- Fe2CuAgTe4 (I-42m): DFT (r2SCAN) cell volume (Z = 2) 434.6 Å³
- RhFeZnO4 (Imma): hybrid DFT (HSE06) unit-cell volume 302.4 Å³, number of atoms in the cell 28
- TiCaO3 (Imma): mBEEF unit-cell volume 226.9 Å³, number of formula units Z 4, volume per atom 11.35 Å³
- BiMn (P63/mmc): DFT-PBEsol cell volume V 86.73 Å³, number of atoms in the cell 4
- NbMoTe4 (P-6m2): rev-vdW-DF2 unit cell volume (6 atoms) 155.2 Å³, volume per atom 25.87 Å³
- AuNiZr2 (Amm2): DFT (r2SCAN) unit-cell volume 149.0 Å³, number of atoms in the cell 8, volume per atom 18.63 Å³
- Rb2SbF5 (Cmcm): hybrid DFT (HSE06) unit cell volume (32 atoms) 642.9 Å³
- KNaCdSnS4 (I-4): SCAN unit cell volume (16 atoms) 423.6 Å³, volume per atom 26.48 Å³